First-principles data

Ag2AsMg2O6 in C2/m, no. 12; DFT-r2SCAN; EFG tensor eigenvalue Vzz for Ag: -12.3 ×10²¹ V/m²; ηQ(Ag): 0.29; EFG tensor eigenvalue Vzz for Mg: 1.09 ×10²¹ V/m²; ηQ(Mg): 0.11; Mg quadrupolar coupling magnitude: 5.26 MHz; Mg NQR frequency ν_NQR (highest line): 1.58 MHz
Ba2Hg3Sn in Cm; DFT-r2SCAN; EFG tensor eigenvalue Vzz for Sn: -5.62 ×10²¹ V/m²; ηQ(Sn): 0.51
tau-boride B6Ni20Ti3; DFT-r2SCAN; EFG tensor eigenvalue Vzz for B: 0.22 ×10²¹ V/m²; ηQ(B): 0.00; B quadrupolar coupling magnitude: 0.214 MHz; B NQR frequency ν_NQR (highest line): 0.107 MHz
Cs2MnI5 in P4/mmm; r2SCAN+U+rVV10; EFG tensor eigenvalue Vzz for Cs: 4.04 ×10²¹ V/m²; ηQ(Cs): 0.28; Cs quadrupolar coupling magnitude: 0.335 MHz; Cs NQR frequency ν_NQR (highest line): 0.071 MHz; EFG tensor eigenvalue Vzz for Mn: 2.34 ×10²¹ V/m²; ηQ(Mn): 0.00
C10H8CaO11Zn in P2/c, no. 13; r2SCAN+rVV10; EFG tensor eigenvalue Vzz for Ca: -2.31 ×10²¹ V/m²; ηQ(Ca): 0.90; Ca quadrupolar coupling magnitude: 2.28 MHz; Ca NQR frequency ν_NQR (highest line): 0.446 MHz; EFG tensor eigenvalue Vzz for Zn: -1.11 ×10²¹ V/m²; ηQ(Zn): 0.56
Ga3Sb4Zn in I-42m, no. 121; r2SCAN+rVV10; EFG tensor eigenvalue Vzz for Zn: -0.13 ×10²¹ V/m²; ηQ(Zn): 0.00; Zn quadrupolar coupling magnitude: 0.373 MHz; Zn NQR frequency ν_NQR (highest line): 0.112 MHz; EFG tensor eigenvalue Vzz for Sb: -8.78 ×10²¹ V/m²; ηQ(Sb): 0.05
CoFeGe2Sr in I-4m2, no. 119; DFT-r2SCAN; EFG tensor eigenvalue Vzz for Co: -1.62 ×10²¹ V/m²; ηQ(Co): 0.94; Co quadrupolar coupling magnitude: 16.4 MHz; Co NQR frequency ν_NQR (highest line): 3.19 MHz; EFG tensor eigenvalue Vzz for Ge: 12.0 ×10²¹ V/m²; ηQ(Ge): 0.36
CoPt9Zr2 in P4/mmm, no. 123; DFT-r2SCAN; EFG tensor eigenvalue Vzz for Zr: -0.14 ×10²¹ V/m²; ηQ(Zr): 0.00; Zr quadrupolar coupling magnitude: 0.585 MHz; Zr NQR frequency ν_NQR (highest line): 0.176 MHz; EFG tensor eigenvalue Vzz for Co: -3.04 ×10²¹ V/m²; ηQ(Co): 0.00
AlMg3Pd6 in P21/m, no. 11; DFT-r2SCAN; EFG tensor eigenvalue Vzz for Al: -0.89 ×10²¹ V/m²; ηQ(Al): 0.56; Al quadrupolar coupling magnitude: 3.17 MHz; Al NQR frequency ν_NQR (highest line): 0.901 MHz
CdCl5Ni in C2/c, no. 15; r2SCAN+U; EFG tensor eigenvalue Vzz for Cd: 10.7 ×10²¹ V/m²; ηQ(Cd): 0.47; EFG tensor eigenvalue Vzz for Ni: 4.34 ×10²¹ V/m²; ηQ(Ni): 0.14; Ni quadrupolar coupling magnitude: 17.0 MHz; Ni NQR frequency ν_NQR (highest line): 8.52 MHz
MnRuZr2 in P4/mmm, no. 123; DFT-r2SCAN; EFG tensor eigenvalue Vzz for Zr: -5.08 ×10²¹ V/m²; ηQ(Zr): 0.39; Zr quadrupolar coupling magnitude: 21.6 MHz; Zr NQR frequency ν_NQR (highest line): 6.30 MHz; EFG tensor eigenvalue Vzz for Mn: -0.65 ×10²¹ V/m²; ηQ(Mn): 0.00
C2H8I2N4S2 in C2/c, no. 15; r2SCAN+rVV10; EFG tensor eigenvalue Vzz for C: 2.84 ×10²¹ V/m²; ηQ(C): 0.14; EFG tensor eigenvalue Vzz for S: 18.4 ×10²¹ V/m²; ηQ(S): 0.88; S quadrupolar coupling magnitude: 30.9 MHz; S NQR frequency ν_NQR (highest line): 17.3 MHz
Al2Au3Pd in C2/m, no. 12; DFT-r2SCAN; EFG tensor eigenvalue Vzz for Pd: -4.47 ×10²¹ V/m²; ηQ(Pd): 0.85; Pd quadrupolar coupling magnitude: 71.3 MHz; Pd NQR frequency ν_NQR (highest line): 19.3 MHz
K3Gd(C2O4)3·3H2O in P-1, no. 2; r2SCAN+rVV10; EFG tensor eigenvalue Vzz for Gd: 2.46 ×10²¹ V/m²; ηQ(Gd): 0.86; Gd quadrupolar coupling magnitude: 75.6 MHz; Gd NQR frequency ν_NQR (highest line): 42.2 MHz
Ag9LaZn3 in C2/m, no. 12; DFT-r2SCAN; EFG tensor eigenvalue Vzz for La: 1.52 ×10²¹ V/m²; ηQ(La): 0.13; La quadrupolar coupling magnitude: 7.58 MHz; La NQR frequency ν_NQR (highest line): 1.62 MHz
Ga3La2NiPt4 in P-4m2, no. 115; DFT-r2SCAN; EFG tensor eigenvalue Vzz for La: 3.57 ×10²¹ V/m²; ηQ(La): 0.68; La quadrupolar coupling magnitude: 17.8 MHz; La NQR frequency ν_NQR (highest line): 3.62 MHz; EFG tensor eigenvalue Vzz for Ni: -2.87 ×10²¹ V/m²; ηQ(Ni): 0.00